First-principles data

Task: estimate the PBEsol result for orthorhombic ordered Sc0.5Al0.5N (Pmmn).
Answer: conventional cell volume 78.36 Å³, number of atoms in the cell 8 and volume per atom 9.795 Å³

Task: estimate the r2SCAN+U result for Tl2CeInCl6 (P21/c).
Answer: cell volume 661.6 Å³ and number of atoms in the cell 20

Q: What does r2SCAN give for Ta2Rh3Pt4 (C2/m)?
A: The unit-cell volume (Z = 2) is 271.4 Å³ and the volume per atom is 15.08 Å³.

Task: estimate the r2SCAN+rVV10 result for TiVI6 (Fdd2).
Answer: volume of the unit cell 2233 Å³ and number of formula units Z 8

Task: estimate the LDA result for tetragonal HfTiCN (P4/mmm).
Answer: volume of the conventional unit cell 42.19 Å³ and number of atoms in the cell 4

Q: What does r2SCAN give for rhombohedral Zr3N (R-3c)?
A: The unit cell volume (hexagonal axes, Z = 6) is 438.0 Å³.

Q: What does HSE06 give for monoclinic ordered GeS0.5Te0.5 (P21/m)?
A: The unit cell volume (8 atoms) is 198.5 Å³.

Task: estimate the r2SCAN result for tetragonal Ta3Ge5 (P4/mmm).
Answer: unit cell volume 134.2 Å³, number of formula units Z 1 and volume per atom 16.77 Å³